Computed values

* gamma-tungsten(VI) oxide, Li in an interstitial position, under the most favorable growth conditions for the defect: r2SCAN with HSE06 band edges E_f(q = +1, EF = E_VBM) -2.66 eV, E_f(q = 0, EF = E_VBM) 0.23 eV
* ordered Mg0.5Zn0.5Se (#31), missing Se atom, 2a site (0, 0.43, 0.13), most favorable growth conditions for the defect: r2SCAN+rVV10 with HSE06 band edges (remark: further charges may be stable) E_f(q = +2, EF = E_VBM) -0.72 eV, E_f(q = 0, EF = E_VBM) 2.31 eV, E_f(q = -1, EF = E_VBM) 5.17 eV, E_f(q = -2, EF = E_VBM) 7.97 eV, E_f(q = -3, EF = E_VBM) 11.96 eV
* Sr9Cu2Zn4O14 (#12), Al on the Zn site, most favourable growth environment for this defect, position 4i, (x, y, z) = (0.39, 0, 0.8): r2SCAN with HSE06 band edges E_f(q = +1, EF = E_VBM) -1.59 eV, E_f(q = -1, EF = E_VBM) 5.06 eV
* CsKZrS3 (#15), Tb on the K site, under the most favorable growth conditions for the defect: r2SCAN+rVV10 with HSE06 band edges (remark: further charges may be stable) E_f(q = +2, EF = E_VBM) -2.53 eV, E_f(q = +1, EF = E_VBM) -0.57 eV
* CsTa3O6(SeO3)2 (#164), Cs self-interstitial, under the most favorable growth conditions for the defect: r2SCAN with HSE06 band edges (remark: further charges may be stable) E_f(q = +1, EF = E_VBM) 0.00 eV
* ν-samarium borate, Zr on the Sm site, most favourable growth environment for this defect, position 2i, (x, y, z) = (0.44, 0.22, 0.81): r2SCAN with HSE06 band edges E_f(q = +1, EF = E_VBM) -3.21 eV, E_f(q = 0, EF = E_VBM) 1.78 eV, E_f(q = -2, EF = E_VBM) 13.80 eV, E_f(q = -3, EF = E_VBM) 19.83 eV
* indium monosulfide (#58), Cl on the S site, under the most favorable growth conditions for the defect: r2SCAN with HSE06 band edges E_f(q = +1, EF = E_VBM) -0.99 eV
* BaLu2O4 (#62), Ce on the Lu site, Wyckoff 4c, x = 0.07, y = 0.25, z = 0.39, in the chemical potential limit that most favors the defect: r2SCAN with HSE06 band edges (remark: further charges may be stable) E_f(q = +1, EF = E_VBM) -3.01 eV, E_f(q = 0, EF = E_VBM) 0.14 eV, E_f(q = -1, EF = E_VBM) 5.54 eV
* NaBS2O8 (#13), missing B atom, under the most favorable growth conditions for the defect: r2SCAN with HSE06 band edges (remark: further charges may be stable) E_f(q = +1, EF = E_VBM) 3.29 eV, E_f(q = 0, EF = E_VBM) 4.42 eV, E_f(q = -1, EF = E_VBM) 6.81 eV, E_f(q = -2, EF = E_VBM) 9.16 eV, E_f(q = -3, EF = E_VBM) 14.14 eV
* Ag2InBS4 (#82), Mg on the In site, under the most favorable growth conditions for the defect: r2SCAN with HSE06 band edges E_f(q = 0, EF = E_VBM) 0.99 eV, E_f(q = -1, EF = E_VBM) 1.10 eV
* PbTi3O7 (P21/m), interstitial Ti, in the growth that favours it most: r2SCAN with HSE06 band edges (remark: further charges may be stable) E_f(q = +4, EF = E_VBM) -6.90 eV, E_f(q = +3, EF = E_VBM) -4.05 eV
* monoclinic InSe (C2/m), As on Se's site, in the growth that favours it most: r2SCAN+rVV10 with HSE06 band edges E_f(q = +3, EF = E_VBM) 2.05 eV, E_f(q = +1, EF = E_VBM) 1.09 eV, E_f(q = -1, EF = E_VBM) 1.56 eV
* ThNF (R-3m), N vacancy, in the growth that favours it most: r2SCAN with HSE06 band edges E_f(q = +3, EF = E_VBM) -4.23 eV, E_f(q = +2, EF = E_VBM) -3.33 eV, E_f(q = +1, EF = E_VBM) -1.53 eV
* Cu2HgSiTeS3 (#8), H in an interstitial position, under the most favorable growth conditions for the defect: r2SCAN with HSE06 band edges E_f(q = +1, EF = E_VBM) 0.76 eV, E_f(q = -1, EF = E_VBM) 2.39 eV
* Ruddlesden-Popper K3Zn2F7, Li on the Zn site, under the most favorable growth conditions for the defect: r2SCAN with HSE06 band edges (remark: further charges may be stable) E_f(q = 0, EF = E_VBM) 0.10 eV, E_f(q = -1, EF = E_VBM) 1.74 eV
* MoSeS (P-3m1), F on Se's site, in the growth that favours it most: r2SCAN+rVV10 with HSE06 band edges E_f(q = +1, EF = E_VBM) 0.89 eV, E_f(q = 0, EF = E_VBM) 1.35 eV, E_f(q = -1, EF = E_VBM) 2.58 eV